{"compound": "GdH4Y2", "space_group": "P3m1", "method": "r2SCAN meta-GGA", "crystallographic density D_x [g/cm^3]": 5.23, "energy above the lowest-energy combination of other phases [meV atom⁻¹]": 49, "cohesive energy of the solid [eV/atom]": 3.72, "electronic DOS g(E_F) [per eV per atom]": 0.34}
{"compound": "CsO2Sc", "space_group": "P6_3/mmc", "method": "HSE06 hybrid DFT", "calculated bandgap energy [eV]": 3.82}
{"compound": "Ge2HfO8Si", "space_group": "Cmmm", "method": "HSE06@PBE", "calculated max. energy gap near E_F [eV]": 4.160, "calculated E_gap (HOMO-LUMO) [eV]": 4.160}
{"compound": "CoF6Nb", "space_group": "Fm-3m", "method": "DFT (PBE)", "crystallographic density D_x [g/cm^3]": 3.35, "energy above the lowest-energy combination of other phases [meV atom⁻¹]": 90, "cohesive energy of the solid [eV/atom]": 4.94}
{"compound": "tetragonal spinel LiNbO4Zn", "method": "the static χ⁽²⁾, static, by perturbation theory", "max. static d_eff (all polarizations parallel) [pm/V]": 0.00, "static Kurtz–Perry effective NLO coefficient d_KP [pm/V]": 0.00}
{"compound": "CdNa4O3", "space_group": "Imm2", "method": "r2SCAN, with polar phonons by Feynman's polaron", "effective mass of the large electron polaron [m_0]": 0.503}
{"compound": "Li7N2Br", "space_group": "Cmmm", "method": "r2SCAN+rVV10", "magnetic moment per atom [Bohr magnetons per atom]": 0.00}
{"compound": "L12 Ni3Ge", "space_group": "Pm-3m", "method": "DFT-LDA", "V/N [Å³ per atom]": 10.6}
{"compound": "Al5Rh2", "space_group": "P6_3/mmc", "system": "biaxial ε_∥ = +0.5%, (10-10) plane", "method": "PET-MAD-S 1.6 (machine-learned potential)", "strain energy E_s [meV atom⁻¹]": 0.613, "⟨σ_∥⟩ (tension positive) [GPa]": 1.249}
{"compound": "2H-I2Pb", "method": "r2SCAN+rVV10", "crystallographic density D_x [g/cm^3]": 6.03, "energy above the lowest-energy combination of other phases [meV atom⁻¹]": -732, "cohesive energy of the solid [eV/atom]": 2.74, "experiment": "density = 6.16 g/cm³ (hexagonal (brucite type)), cohesive energy = 2.02 eV per atom (heats of formation)"}
{"compound": "Co3O4", "space_group": "Fd-3m", "method": "r2SCAN+U+rVV10", "crystallographic density D_x [g/cm^3]": 6.10, "energy above the lowest-energy combination of other phases [meV atom⁻¹]": -107, "experiment": "density = 6.07 g/cm³ (cubic, 298 K)"}
{"compound": "tetragonal Si3Ta5", "method": "r2SCAN+rVV10", "solar absorption efficiency of a flat surface [%]": 43, "plasmonic quality factor −ε_1/ε_2 at 633 nm": 0.00, "reflectivity at 633 nm [%]": 53, "luminous transmittance in daylight (10 nm film) [%]": 24, "polarization contrast in reflectance at 633 nm [points]": 0, "middle principal plasma frequency normalised by the highest": 0.96}